First-principles data

| Crystal | Space group | Theory | Superconducting temperature by anisotropic Eliashberg theory [K] |
|---|---|---|---|
| Ba2V5As5 | I4/m | anisotropic Eliashberg theory in PBEsol | 0.6 |